Calculated properties

| Formula | Symmetry | System | Method | Bulk modulus [GPa] |
|---|---|---|---|---|
| As4BaCu8 | I4/m | - | DFT (r2SCAN) | 86 |
| O16Ti5V6 | R-3m | - | r²SCAN+U | 167 |
| AlLaO4Sr | I4mm | without spin polarization | DFT (r2SCAN) | 161 |
| MgMnVO4 | Imma | - | r²SCAN+U | 162 |
| B6TaTi2 | P6/mmm | - | DFT (r2SCAN) | 281 |
| CsHoSe3Zn | Cmcm | - | r²SCAN+rVV10 | 30 |
| Cu2GeSe4Zn | Pmn21 | - | PET-OMat-S (machine-learned potential) | 59 |
| Ge3Ir2Y3 | Cmcm | - | DFT (r2SCAN) | 115 |
| Dy3GaS6 | Cmc21 | - | DFT (r2SCAN) | 71 |
| AlGaN3Sc | P-3m1 | - | PET-OMAD-S (machine-learned potential) | 225 |
| Ca6Mg5Sr | Cmmm | - | DFT (r2SCAN) | 23 |
| O7Sb2Sr2 | Fd-3m | - | DFT (r2SCAN) | 147 |
| CuInAl | P4/nmm | - | DFT (r2SCAN) | 87 |
| CdMg2S4Zn | I-42m | - | DFT (r2SCAN) | 64 |
| CrO6V2Zr | Ibca | - | DFT (r2SCAN) | 192 |
| Cu2CdHfS4 | I-4 | - | DFT (r2SCAN) | 74 |